With vdW-DF-cx, we obtain for sodium sulfide (NaS) (C2/m) a unit cell volume (8 atoms) of 172.2 Å³ and a volume per atom of 21.53 Å³.
Calculations on Zn2VO4 (P4122) with DFT (r2SCAN) yield a unit cell volume (Z = 4) of 295.4 Å³.
With DFT (r2SCAN), we obtain for cobalt phosphide (Co2P) (Fm-3m) a unit cell volume of 133.1 Å³ and a number of atoms in the cell of 12.
With AM05, we obtain for Zr2CoRh intermetallic (P4/mmm) a unit cell volume (4 atoms) of 65.13 Å³.
Calculations on Hf4C3N (Pm-3m) with DFT-LDA yield a unit cell volume of 94.18 Å³ and a number of atoms in the cell of 8.
Calculations on face-centered cubic Pt with TPSS yield a unit cell volume (4 atoms) of 61.40 Å³.
Calculations on 1T-HfS2 (P-3m1) with PBE+D3(BJ) (remark: doubtful) yield a unit cell volume of 64.53 Å³ and a number of formula units Z of 1.
With DFT (PBEsol), we obtain for scandium gallium aluminum nitride (Sc3GaAlN5) (Cm) a unit cell volume of 206.0 Å³ and a number of formula units Z of 2.